r²SCAN predicts that Ca1 O5 Ru1 in P2_1/c, monoclinic (remark: the magnetic order is undecided) has a magnetic moment of 1.00 μB per formula unit.
r²SCAN gives Ga1 Pd1 Rh1 in Pnma, orthorhombic a magnetic moment of 0.00 μB per formula unit.